Within HSE06, N on O's site in amorphous GeO2 (mean over sites) (remark: this method missed its lab check; a learned potential made the glass) is found to have a vertical level above valence band (charge 0 to -1) of 4.63 eV, a vertical level below conduction band (charge 0 to -1) of 0.59 eV, a vertical level above valence band (charge -1 to 0) of 1.76 eV and a vertical level below conduction band (charge -1 to 0) of 3.47 eV.

Within HSE06, Co at an interstitial site in non-crystalline Zr0.3333O0.6667 (site average) (remark: this method missed its lab check; a learned potential made the glass; only 1 of 6 sites gave a value) is found to have a vertical level above valence band (charge +3 to +4) of -0.32 eV and a vertical level below conduction band (charge +3 to +4) of 5.56 eV.

A substitutional C impurity at the O site in non-crystalline Zr0.1667Si0.1667O0.6667 (site average) was studied in HSE06 (remark: this method missed its lab check; a learned potential made the glass), where its vertical level above valence band (charge +2 to +1) equals 4.26 eV, its vertical level below conduction band (charge +2 to +1) equals 1.33 eV, its vertical level above valence band (charge +1 to +2) equals 1.22 eV, its vertical level below conduction band (charge +1 to +2) equals 4.35 eV, its vertical level above valence band (charge +1 to 0) equals 4.76 eV and its vertical level below conduction band (charge +1 to 0) equals 0.81 eV.

A substitutional In impurity at the Al site in non-crystalline Al0.4O0.6 (site average) was studied in HSE06 (remark: this method missed its lab check; a learned potential made the glass; only 1 of 6 sites gave a value), where its vertical level above valence band (charge +1 to 0) equals 2.08 eV and its vertical level below conduction band (charge +1 to 0) equals 3.23 eV.

Ag at an interstitial site in non-crystalline Al0.25Si0.125O0.625 (site average) was studied in HSE06 (remark: this method missed its lab check; a learned potential made the glass; HSE06 spreads holes too much in silica), where its vertical level above valence band (charge 0 to +1) equals 2.56 eV, its vertical level below conduction band (charge 0 to +1) equals 3.18 eV, its vertical level above valence band (charge 0 to -1) equals 5.65 eV, its vertical level below conduction band (charge 0 to -1) equals 0.08 eV, its vertical level above valence band (charge -1 to 0) equals 2.52 eV and its vertical level below conduction band (charge -1 to 0) equals 3.22 eV.

Within HSE06, a substitutional Br impurity at the O site in non-crystalline Ta0.2857O0.7143 (site average) (remark: this method missed its lab check; a learned potential made the glass; only 2 of 6 sites gave a value) is found to have a vertical level above valence band (charge -1 to 0) of 3.32 eV and a vertical level below conduction band (charge -1 to 0) of 1.63 eV.